Task: estimate the r2SCAN+rVV10 result for Cs3Pd4Sn2 (P-6, no. 174).
Answer: density 5.00 g/cm³, energy above competing phases 168 meV/atom, cohesive energy 3.22 eV/atom and states at Fermi level 0.70 per eV per atom

Task: estimate the DFT (r2SCAN) result for Ti3NbC4 (I4/mmm, no. 139).
Answer: density 5.66 g/cm³, energy above competing phases -1 meV/atom, cohesive energy 7.29 eV/atom and states at Fermi level 0.23 per eV per atom

Q: What does r2SCAN+rVV10 give for Sc2SnTe5 (C2/m, no. 12)?
A: The density is 5.73 g/cm³, the energy above competing phases is 48 meV/atom, the cohesive energy is 3.98 eV/atom and the states at Fermi level is 0.37 per eV per atom.

Task: estimate the DFT (r2SCAN) result for Na2AlO(BO3) (Pna21, no. 33).
Answer: density 2.49 g/cm³ and cohesive energy 5.43 eV/atom

Q: What does DFT (r2SCAN) give for Ti5N4 (I4/m, no. 87)?
A: The density is 5.19 g/cm³, the cohesive energy is 6.54 eV/atom and the states at Fermi level is 0.47 per eV per atom.

Q: What does r2SCAN+rVV10 give for Ga5GeAs3Te (P1, no. 1)?
A: The density is 5.38 g/cm³, the energy above competing phases is 11 meV/atom and the cohesive energy is 3.43 eV/atom.

Task: estimate the r2SCAN+U result for Cs2RbFeBr5F (Cm, no. 8).
Answer: density 3.98 g/cm³ and energy above competing phases 30 meV/atom

Task: estimate the DFT (r2SCAN) result for K2Ba2Bi2WTeO12 (P2/m, no. 10).
Answer: density 6.95 g/cm³ and cohesive energy 4.79 eV/atom

Task: estimate the DFT (r2SCAN) result for Cu8In6RhSnO16 (R-3m, no. 166).
Answer: density 6.43 g/cm³, cohesive energy 4.34 eV/atom and states at Fermi level 0.044 per eV per atom

Q: What does r2SCAN+D3(BJ) give for Sn2TiS4Se2 (C2/m)?
A: The density is 4.588 g/cm³, the mean distance to the nearest neighbour is 2.533 Å, the lattice constant a is 13.50 Å, the lattice constant b is 3.628 Å, the lattice constant c is 8.783 Å and the β of the conventional cell is 105.9 °.

Q: What does r2SCAN+rVV10 give for CuMgCdInSe4 (Pc, no. 7)?
A: The density is 5.10 g/cm³, the energy above competing phases is 21 meV/atom and the cohesive energy is 3.39 eV/atom.

Measurements on FeGaO3 (Pna21) find a density of 5330 kg/m³.
Task: estimate the r2SCAN+U result for FeGaO3 (P63/mmc, no. 194).
Answer: density 5.48 g/cm³

Q: What does r2SCAN+U give for Lu2NiO4 (Pnma)?
A: The density is 9.63 g/cm³ and the energy above competing phases is 126 meV/atom.

Q: What does r2SCAN+rVV10 give for As0.14Sb0.36Se0.5 glass (remark: a learned potential made the glass)?
A: The density is 5.147 g/cm³, the Young's modulus is 19.241 GPa, the mean coordination is 2.617, the mean bond length is 2.624 Å and the formation energy is -0.119 eV/atom.

Task: estimate the a learned potential result for amorphous Si66Al27Ti7 oxide.
Answer: density 2.358 g/cm³, number density 68.949 atoms/nm³ and mean coordination of the cations 4.087

Experimentally, FeO (wüstite, Fm-3m) has a density of 5.7 g/cm³.
Task: estimate the r2SCAN+U result for FeO (Immm).
Answer: density 5.84 g/cm³

Q: What does DFT (r2SCAN) give for CsK2RbAu2P2 (Pm, no. 6)?
A: The density is 5.047 g/cm³, the mean distance to the nearest neighbour is 2.911 Å, the lattice constant a is 6.289 Å, the lattice constant b is 6.424 Å, the lattice constant c is 6.418 Å and the β of the conventional cell is 107.3 °.

Task: estimate the r2SCAN+rVV10 result for Li26MgBi9 (P63/mcm).
Answer: density 4.58 g/cm³, energy above competing phases 28 meV/atom, cohesive energy 2.44 eV/atom and states at Fermi level 0.14 per eV per atom

Task: estimate the DFT (r2SCAN) result for KGdYCl4 (P1).
Answer: density 3.80 g/cm³, energy above competing phases 17 meV/atom and cohesive energy 4.21 eV/atom

Q: What does DFT (r2SCAN) give for amorphous Ca68Ti20Mg12 (remark: a learned potential made the glass; the alloy has partly unmixed)?
A: The density is 1.84 g/cm³.

Q: What does DFT (r2SCAN) give for Pd9Cd2In (P-3m1, no. 164)?
A: The density is 11.29 g/cm³, the mean distance to the nearest neighbour is 2.813 Å, the lattice constant a is 5.648 Å, the lattice constant c is 6.907 Å, the mean distance from In to its 12 nearest neighbours is 2.817 Å and the mean distance from Cd to its 12 nearest neighbours is 2.825 Å.

Q: What does DFT (r2SCAN) give for Zr2O3S (Pcca)?
A: The density is 5.82 g/cm³, the energy above competing phases is 36 meV/atom and the cohesive energy is 7.04 eV/atom.

Q: What does DFT (r2SCAN) give for CaPdZnSn2 (I-4m2)?
A: The density is 6.55 g/cm³.

Q: What does hybrid DFT (HSE06) give for Cs3KEu4Mo8O32 (P1, no. 1)?
A: The density is 4.54 g/cm³ and the energy above competing phases is 9 meV/atom.

Q: What does DFT (r2SCAN) give for CeAg2In (Fm-3m, no. 225)?
A: The density is 8.60 g/cm³.

Task: estimate the DFT (r2SCAN) result for Ti12Mn12C5 (F-43m).
Answer: density 5.57 g/cm³, cohesive energy 4.96 eV/atom and states at Fermi level 0.78 per eV per atom

Q: What does r2SCAN+rVV10 give for In0.69Zn0.31Ox glass (remark: a learned potential made the glass)?
A: The density is 6.63 g/cm³.

Q: What does r2SCAN+rVV10 give for Ge0.4Si0.27Se0.33 glass (remark: a learned potential made the glass)?
A: The density is 4.228 g/cm³, the Young's modulus is 55.169 GPa, the mean coordination is 3.333, the mean bond length is 2.410 Å and the formation energy is -0.047 eV/atom.

Task: estimate the DFT (r2SCAN) result for CoCu3Al6 (P3m1).
Answer: density 4.82 g/cm³, energy above competing phases -11 meV/atom, cohesive energy 4.11 eV/atom and states at Fermi level 0.17 per eV per atom

Task: estimate the DFT (PBEsol) result for InCuSnS3 (P21/m, no. 11).
Answer: density 5.473 g/cm³, mean distance to the nearest neighbour 2.398 Å, lattice constant a 3.899 Å, lattice constant b 10.22 Å, lattice constant c 6.246 Å and β of the conventional cell 106.6 °

In the lab, CoAsS (cobaltite, Pca21) shows a density of 6.33 g/cm³ (natural mineral).
Q: What does r2SCAN+rVV10 give for CoAsS (Pmn21, no. 31)?
A: The density is 6.31 g/cm³, the energy above competing phases is -80 meV/atom and the cohesive energy is 4.23 eV/atom.

Q: What does DFT (r2SCAN) give for AcAuTeO6 (P312, no. 149)?
A: The density is 7.853 g/cm³, the mean distance to the nearest neighbour is 2.028 Å, the lattice constant a is 5.484 Å, the lattice constant c is 5.259 Å and the mean distance from the Au site to its 6 nearest neighbours is 2.200 Å.